## Cu1 O3 Ra1 Sr1 (#12)
r2SCAN+U results
magnetization M: 0.00 μB/atom

## Co1 Zn7 (#225)
r²SCAN results
magnetization M: 0.14 μB/atom

## AcTe3 (Cmcm)
vdW-DF-cx results
magnetization M: 0.00 μB/atom

## La2Fe2GaGe3 (P1)
r²SCAN results
magnetization M: 0.00 μB/atom

## rhenium pentafluoride (#15)
r2SCAN+rVV10 results
magnetization M: 0.00 μB/atom

## beryllium silicate (#122)
HSEsol results
magnetization M: 0.00 μB/atom

## NiPSe3 (C2/m)
r²SCAN results
remark: not the ground state
magnetization M: 0.40 μB/atom

## La5Ni2Cu (I4/mcm)
r²SCAN results
magnetization M: 0.16 μB/atom

## Co1 Fe1 Hf1 In1 (#216), lattice parameters set to TiFeCoIn values
LDA results
magnetization M: 0.00 μB/atom

## Ti4BBi2 (I4/m)
r²SCAN results
magnetization M: 0.00 μB/atom

## F6 Ni1 Sn1 (#148), -3% strain applied along the [0001] axis
HSE results
magnetization M: 0.25 μB/atom

## NbCo2Zn (Fm-3m), +1.2% biaxial strain in the (001) plane
LDA results
magnetization M: 0.00 μB/atom

## O5 Zn3 Zr1 (#29)
r²SCAN results
magnetization M: 0.00 μB/atom

## Co1 Fe5 Ni2 Pd2 (#123), biaxial ε_∥ = +2%, (001) plane
GGA-PBEsol results
magnetization M: 1.76 μB/atom

## Co2B (I4/mcm), (100) surface, 7.4 Å film
r²SCAN results
magnetization M: 0.89 μB/atom

## Mn5B2Ge (I4/mcm)
r²SCAN results
magnetization M: 1.34 μB/atom

## Al4 P4 S1 Zn1 (#160)
HSE results
magnetization M: 0.00 μB/atom

## Li2VF6 (P-31m)
PBEsol+SOC results
magnetization M: 0.11 μB/atom

## Mg1 O2 Ti1 (#12)
r2SCAN+U results
magnetization M: 0.00 μB/atom

## TiHg (Pmma)
GGA-PBEsol results
magnetization M: 0.55 μB/atom

## B2 Fe1 Rh3 Ru2 Ti2 (#55)
r²SCAN results
magnetization M: 0.45 μB/atom
experiment: B2 Fe1 Rh3 Ru2 Ti2 (P4/mbm): saturation moment per atom 0.22 μB (5 K, at 7 T)

## InAl2Sb3 (Cmc21)
r2SCAN+rVV10 results
magnetization M: 0.00 μB/atom

## Li1 Rh4 Sb4 V3 (#215)
r²SCAN results
magnetization M: 0.00 μB/atom

## Ca6 La1 Li1 O24 Ti8 (#6)
r²SCAN results
magnetization M: 0.00 μB/atom